First-principles data

With DFT (LDA), we obtain for VTi2C2 (R-3m) a density of states N(E) averaged over approximately EF ± 0.2 eV of 0.687 states/eV per atom.